Simulation summary

According to r2SCAN, YSc2Se3 (space group P-3m1) has a unit-cell volume of 129.5 Å³ and a number of atoms in the cell of 6.
At the SevenNet-l3i5 (machine-learned potential) level, Hf3Pt2NiAl3 (space group P-62m) shows a unit cell volume of 153.3 Å³ and a number of formula units Z of 1.
At the PET-OMat-S (machine-learned potential) level, BiGaAl2Sb4 (space group No. 115) shows a unit-cell volume (8 atoms) of 267.9 Å³.
According to r2SCAN+rVV10, LuCoRh2B2 (space group No. 65) has a unit-cell volume of 142.9 Å³ and a number of atoms in the cell of 12.
At the LDA level, Li2TiI6 (space group No. 148) shows a unit cell volume (hexagonal axes) of 796.1 Å³ and a number of formula units Z of 3.
At the PBE level, Pb3Cd3Sb2WO14 (space group P321) shows a unit cell volume of 414.9 Å³, a number of atoms in the cell of 23 and a volume per atom of 18.04 Å³.
At the r2SCAN level, CaCuZn2 (space group R3m) shows a volume of the unit cell (hexagonal axes, 12 atoms) of 235.8 Å³.
According to PET-OMAD-S (machine-learned potential), Au2Cu13 (space group No. 2) has a cell volume V (15 atoms) of 182.5 Å³.
At the PET-OMAD-S (machine-learned potential) level, Mg3Ir2RhGa3 (space group No. 189) shows a unit-cell volume (Z = 1) of 138.1 Å³.
According to r2SCAN+rVV10, AlBS3 (space group No. 12) has a cell volume V of 324.2 Å³ and a number of formula units Z of 4.
At the PET-OMat-S (machine-learned potential) level, NbRu2Cu (space group No. 123) shows a unit cell volume of 57.38 Å³, a number of formula units Z of 1 and a volume per atom of 14.34 Å³.
At the SevenNet-0 (machine-learned potential) level, Nb2V2WMo (space group C2/m) shows a conventional cell volume of 195.3 Å³, a number of atoms in the cell of 12 and a volume per atom of 16.28 Å³.
At the SevenNet-l3i5 (machine-learned potential) level, copper(II) oxide (CuO) (space group No. 131) shows a conventional cell volume (Z = 2) of 44.53 Å³.
According to r2SCAN, Pd5CuP (space group P4/mmm) has a unit-cell volume of 102.1 Å³, a number of atoms in the cell of 7 and a volume per atom of 14.59 Å³.
According to r2SCAN+rVV10, SiH2Br2 (space group No. 43) has a conventional cell volume (40 atoms) of 915.2 Å³ and a volume per atom of 22.88 Å³.
At the r2SCAN+rVV10 level, In2CrTe6 (space group No. 2) shows a cell volume of 584.5 Å³, a number of atoms in the cell of 18 and a volume per atom of 32.47 Å³.
At the rev-vdW-DF2 level, 3C-elemental silver shows a unit cell volume (4 atoms) of 68.73 Å³ and a volume per atom of 17.18 Å³.
At the PBEsol level, CuPt-ordered In2PAs shows a unit-cell volume (hexagonal axes) of 321.5 Å³, a number of formula units Z of 3 and a volume per atom of 26.79 Å³.
According to Stillinger-Weber (force field), Hg4SSe2Te (space group P3m1) has a unit cell volume (8 atoms) of 228.6 Å³ and a volume per atom of 28.58 Å³.
At the PET-OMAD-S (machine-learned potential) level, B2 MgTl (space group No. 221) shows a unit cell volume (Z = 1) of 47.06 Å³.
According to r2SCAN+rVV10, Nb2NiSi2 (space group No. 12) has a conventional cell volume of 140.5 Å³ and a number of formula units Z of 2.
According to WC, Rb4BeAsP (space group No. 160) has a unit cell volume (hexagonal axes, 21 atoms) of 762.7 Å³.
At the SevenNet-0 (machine-learned potential) level, Ti2N2S (space group No. 36) shows a volume of the conventional unit cell (Z = 4) of 372.5 Å³ and a volume per atom of 18.63 Å³.
According to PBEsol, TaNbRu3 (space group No. 63) has a cell volume V (20 atoms) of 306.7 Å³.